Computed values

| crystal | space group | method | remark | result |
|---|---|---|---|---|
| Ag4In3Sb | Cmmm, orthorhombic | SCAN+rVV10 | doubtful: it includes the strain energy of another functional's geometry | formation energy 0.13 eV atom⁻¹ |
| NaAuHfO3 | C2/m, monoclinic | r2SCAN | - | density ρ 8.91 g cm⁻³; decomposition energy ΔEd (compound minus competing phases) 56 meV per atom; E_coh 5.59 eV atom⁻¹ |
| CuAu-ordered Ga2PAs | - | PET-OMat-S+D3(BJ) (machine-learned potential) | - | volume 21.5 Å³/atom |
| ScHfRu2 | Fm-3m, cubic | r2SCAN | - | absorptive part of the interband relative permittivity at 0.5 eV 29; absorptive part of the interband relative permittivity at 0.75 eV 16; absorptive part of the interband relative permittivity at 1 eV 5.6; absorptive part of the interband relative permittivity at 1.25 eV 5.1; absorptive part of the interband relative permittivity at 1.5 eV 14; absorptive part of the interband relative permittivity at 2 eV 18 |